| compound | symmetry | method | result | experiment |
|---|---|---|---|---|
| SeSn3 | Pmm2, orthorhombic | r2SCAN+rVV10 | energy above the convex hull 75 meV atom⁻¹; crystal binding energy relative to isolated atoms 3.44 eV atom⁻¹; density of states at the Fermi energy 0.35 per eV per atom; Sommerfeld parameter γ from the bare DOS at EF 3.32 mJ/(mol K²); crystal density 6.61 g cm⁻³; E_form (SOC) -0.159 eV atom⁻¹ | - |
| Mg2Sc2Tc | I4/mmm, tetragonal | DFT-r2SCAN | energy above the convex hull 0.0 meV atom⁻¹; crystal binding energy relative to isolated atoms 3.72 eV atom⁻¹; density of states at the Fermi energy 0.64 per eV per atom; Sommerfeld parameter γ from the bare DOS at EF 7.55 mJ/(mol K²); crystal density 3.77 g cm⁻³ | - |
| Nb3Se4Te2 | P3m1, trigonal | r2SCAN+rVV10 | energy above the convex hull 47 meV atom⁻¹; crystal binding energy relative to isolated atoms 4.84 eV atom⁻¹; density of states at the Fermi energy 0.45 per eV per atom; Sommerfeld parameter γ from the bare DOS at EF 9.54 mJ/(mol K²); crystal density 6.30 g cm⁻³; E_form (SOC) -0.820 eV atom⁻¹ | - |
| BaGa4PdPt2 | R-3m, rhombohedral | DFT-r2SCAN | energy above the convex hull 86 meV atom⁻¹; crystal binding energy relative to isolated atoms 4.31 eV atom⁻¹; density of states at the Fermi energy 0.27 per eV per atom; Sommerfeld parameter γ from the bare DOS at EF 5.04 mJ/(mol K²); crystal density 9.67 g cm⁻³; E_form (SOC) -0.681 eV atom⁻¹ | - |
| Co3FeIr | C2/m, monoclinic | DFT-r2SCAN | energy above the convex hull 93 meV atom⁻¹; crystal binding energy relative to isolated atoms 5.19 eV atom⁻¹; density of states at the Fermi energy 0.69 per eV per atom; Sommerfeld parameter γ from the bare DOS at EF 8.20 mJ/(mol K²); crystal density 11.78 g cm⁻³; E_form (SOC) 0.000 eV atom⁻¹ | - |
| CuFe2(PO4)3 | C2/c | r2SCAN+U | energy above the convex hull 82 meV atom⁻¹; density of states at the Fermi energy 0.26 per eV per atom; Sommerfeld parameter γ from the bare DOS at EF 10.8 mJ/(mol K²); crystal density 3.54 g cm⁻³ | - |
| CuIn4PdSc2 | Amm2, orthorhombic | DFT-r2SCAN | energy above the convex hull 43 meV atom⁻¹; crystal binding energy relative to isolated atoms 3.69 eV atom⁻¹; density of states at the Fermi energy 0.36 per eV per atom; Sommerfeld parameter γ from the bare DOS at EF 6.88 mJ/(mol K²); crystal density 7.43 g cm⁻³ | - |
| BaScMgBi2 | I-4m2 | r2SCAN+rVV10 | energy above the convex hull 67 meV atom⁻¹; crystal binding energy relative to isolated atoms 3.46 eV atom⁻¹; density of states at the Fermi energy 0.49 per eV per atom; Sommerfeld parameter γ from the bare DOS at EF 5.75 mJ/(mol K²); crystal density 6.49 g cm⁻³; E_form (SOC) -0.770 eV atom⁻¹ | - |
| ThMo2Si2C | P4/mmm | DFT-r2SCAN | energy above the convex hull 0.0 meV atom⁻¹; crystal binding energy relative to isolated atoms 6.24 eV atom⁻¹; density of states at the Fermi energy 0.41 per eV per atom; Sommerfeld parameter γ from the bare DOS at EF 5.82 mJ/(mol K²); crystal density 8.51 g cm⁻³; E_form (SOC) -0.545 eV atom⁻¹ | - |
| CoGa3Sr | P6_3/mmc, hexagonal | DFT-r2SCAN | energy above the convex hull 96 meV atom⁻¹; crystal binding energy relative to isolated atoms 3.35 eV atom⁻¹; density of states at the Fermi energy 0.23 per eV per atom; Sommerfeld parameter γ from the bare DOS at EF 2.70 mJ/(mol K²); crystal density 6.18 g cm⁻³ | - |
| C4Sc2TaW | P2/m, monoclinic | DFT-r2SCAN | energy above the convex hull 0.0 meV atom⁻¹; crystal binding energy relative to isolated atoms 7.46 eV atom⁻¹; density of states at the Fermi energy 0.24 per eV per atom; Sommerfeld parameter γ from the bare DOS at EF 4.48 mJ/(mol K²); crystal density 9.17 g cm⁻³; E_form (SOC) -0.647 eV atom⁻¹ | - |
| Y4CoAg3 | P4/mmm | DFT-r2SCAN | energy above the convex hull 5 meV atom⁻¹; crystal binding energy relative to isolated atoms 3.99 eV atom⁻¹; density of states at the Fermi energy 0.66 per eV per atom; Sommerfeld parameter γ from the bare DOS at EF 12.48 mJ/(mol K²); crystal density 6.73 g cm⁻³ | - |
| AuCTi2Zr | P4/mmm, tetragonal | DFT-r2SCAN | energy above the convex hull 51 meV atom⁻¹; crystal binding energy relative to isolated atoms 5.90 eV atom⁻¹; density of states at the Fermi energy 0.40 per eV per atom; Sommerfeld parameter γ from the bare DOS at EF 4.75 mJ/(mol K²); crystal density 8.35 g cm⁻³; E_form (SOC) -0.702 eV atom⁻¹ | - |
| IrLa2NiZn4 | Amm2, orthorhombic | DFT-r2SCAN | energy above the convex hull 10 meV atom⁻¹; crystal binding energy relative to isolated atoms 3.67 eV atom⁻¹; density of states at the Fermi energy 0.46 per eV per atom; Sommerfeld parameter γ from the bare DOS at EF 8.72 mJ/(mol K²); crystal density 8.56 g cm⁻³; E_form (SOC) -0.475 eV atom⁻¹ | - |
| AlHo | Pbcm, orthorhombic | DFT-r2SCAN | energy above the convex hull 0.0 meV atom⁻¹; density of states at the Fermi energy 0.57 per eV per atom; Sommerfeld parameter γ from the bare DOS at EF 2.70 mJ/(mol K²); crystal density 6.97 g cm⁻³ | density = 6.892 g/cm³ (X-ray density) |
| AlRuSi | P-1, triclinic | DFT-r2SCAN | energy above the convex hull 101 meV atom⁻¹; crystal binding energy relative to isolated atoms 5.42 eV atom⁻¹; density of states at the Fermi energy 0.10 per eV per atom; Sommerfeld parameter γ from the bare DOS at EF 0.69 mJ/(mol K²); crystal density 6.56 g cm⁻³ | - |
| Ag5Au4Ga | P-1 | DFT-r2SCAN | energy above the convex hull 32 meV atom⁻¹; crystal binding energy relative to isolated atoms 3.16 eV atom⁻¹; density of states at the Fermi energy 0.26 per eV per atom; Sommerfeld parameter γ from the bare DOS at EF 6.2 mJ/(mol K²); crystal density 13.46 g cm⁻³; E_form (SOC) -0.066 eV atom⁻¹ | - |
| Hf2N2Zr | R-3m, rhombohedral | DFT-r2SCAN | energy above the convex hull 0.0 meV atom⁻¹; crystal binding energy relative to isolated atoms 7.21 eV atom⁻¹; density of states at the Fermi energy 0.27 per eV per atom; Sommerfeld parameter γ from the bare DOS at EF 3.20 mJ/(mol K²); crystal density 11.24 g cm⁻³; E_form (SOC) -1.616 eV atom⁻¹ | - |
| Pd2Ga | P63/mmc | DFT-r2SCAN | energy above the convex hull 54 meV atom⁻¹; crystal binding energy relative to isolated atoms 4.27 eV atom⁻¹; density of states at the Fermi energy 0.23 per eV per atom; Sommerfeld parameter γ from the bare DOS at EF 1.62 mJ/(mol K²); crystal density 10.67 g cm⁻³ | - |
| BaSr6Ir | C2/c | DFT-r2SCAN | energy above the convex hull 11 meV atom⁻¹; crystal binding energy relative to isolated atoms 2.62 eV atom⁻¹; density of states at the Fermi energy 0.69 per eV per atom; Sommerfeld parameter γ from the bare DOS at EF 13.04 mJ/(mol K²); crystal density 3.45 g cm⁻³; E_form (SOC) -0.115 eV atom⁻¹ | - |
| AgInZr | P-6m2, hexagonal | DFT-r2SCAN | energy above the convex hull 42 meV atom⁻¹; crystal binding energy relative to isolated atoms 3.90 eV atom⁻¹; density of states at the Fermi energy 0.29 per eV per atom; Sommerfeld parameter γ from the bare DOS at EF 2.01 mJ/(mol K²); crystal density 8.42 g cm⁻³ | - |
| Co3La5Y | C2/m, monoclinic | DFT-r2SCAN | energy above the convex hull 101 meV atom⁻¹; crystal binding energy relative to isolated atoms 4.19 eV atom⁻¹; density of states at the Fermi energy 0.72 per eV per atom; Sommerfeld parameter γ from the bare DOS at EF 15.21 mJ/(mol K²); crystal density 5.97 g cm⁻³ | - |
| Y3Pd2Ag3 | P-62m | DFT-r2SCAN | energy above the convex hull 11 meV atom⁻¹; crystal binding energy relative to isolated atoms 4.23 eV atom⁻¹; density of states at the Fermi energy 0.69 per eV per atom; Sommerfeld parameter γ from the bare DOS at EF 13.04 mJ/(mol K²); crystal density 7.66 g cm⁻³ | - |
| GaSc6Zn5 | Cmmm, orthorhombic | DFT-r2SCAN | energy above the convex hull 0.0 meV atom⁻¹; crystal binding energy relative to isolated atoms 3.32 eV atom⁻¹; density of states at the Fermi energy 0.75 per eV per atom; Sommerfeld parameter γ from the bare DOS at EF 21.1 mJ/(mol K²); crystal density 4.99 g cm⁻³ | - |
| Ir2Sb2Sr | P2_1/m, monoclinic | DFT-r2SCAN | energy above the convex hull 26 meV atom⁻¹; crystal binding energy relative to isolated atoms 4.81 eV atom⁻¹; density of states at the Fermi energy 0.50 per eV per atom; Sommerfeld parameter γ from the bare DOS at EF 5.85 mJ/(mol K²); crystal density 10.66 g cm⁻³; E_form (SOC) -0.561 eV atom⁻¹ | - |
| HfPu2S6Tl3 | C2/m, monoclinic | r2SCAN+rVV10 | energy above the convex hull 47 meV atom⁻¹; crystal binding energy relative to isolated atoms 4.74 eV atom⁻¹; density of states at the Fermi energy 0.50 per eV per atom; Sommerfeld parameter γ from the bare DOS at EF 14.2 mJ/(mol K²); crystal density 8.01 g cm⁻³; E_form (SOC) -1.387 eV atom⁻¹ | - |
| CaRh2Ti2 | I4/mmm, tetragonal | DFT-r2SCAN | energy above the convex hull 45 meV atom⁻¹; crystal binding energy relative to isolated atoms 5.07 eV atom⁻¹; density of states at the Fermi energy 0.86 per eV per atom; Sommerfeld parameter γ from the bare DOS at EF 10.10 mJ/(mol K²); crystal density 5.88 g cm⁻³ | - |
| KS2Ti | R3m, rhombohedral | DFT-r2SCAN | energy above the convex hull 48 meV atom⁻¹; crystal binding energy relative to isolated atoms 4.44 eV atom⁻¹; density of states at the Fermi energy 0.29 per eV per atom; Sommerfeld parameter γ from the bare DOS at EF 2.72 mJ/(mol K²); crystal density 2.98 g cm⁻³ | - |
| RuZnSn4 | I4/mcm | DFT-r2SCAN | energy above the convex hull 32 meV atom⁻¹; crystal binding energy relative to isolated atoms 3.54 eV atom⁻¹; density of states at the Fermi energy 0.24 per eV per atom; Sommerfeld parameter γ from the bare DOS at EF 3.36 mJ/(mol K²); crystal density 8.48 g cm⁻³; E_form (SOC) -0.072 eV atom⁻¹ | - |
| Sn2SrZn2 | P4/nmm, tetragonal | DFT-r2SCAN | energy above the convex hull 0.0 meV atom⁻¹; crystal binding energy relative to isolated atoms 2.65 eV atom⁻¹; density of states at the Fermi energy 0.21 per eV per atom; Sommerfeld parameter γ from the bare DOS at EF 2.50 mJ/(mol K²); crystal density 6.22 g cm⁻³; E_form (SOC) -0.400 eV atom⁻¹ | - |
| C2Mn2Zr | P-3m1, trigonal | DFT-r2SCAN | energy above the convex hull 80 meV atom⁻¹; crystal binding energy relative to isolated atoms 5.84 eV atom⁻¹; density of states at the Fermi energy 0.37 per eV per atom; Sommerfeld parameter γ from the bare DOS at EF 4.40 mJ/(mol K²); crystal density 6.87 g cm⁻³ | - |
| CoNi3Si2 | Ibam, orthorhombic | DFT-r2SCAN | energy above the convex hull 105 meV atom⁻¹; crystal binding energy relative to isolated atoms 5.04 eV atom⁻¹; density of states at the Fermi energy 0.49 per eV per atom; Sommerfeld parameter γ from the bare DOS at EF 6.90 mJ/(mol K²); crystal density 7.17 g cm⁻³ | - |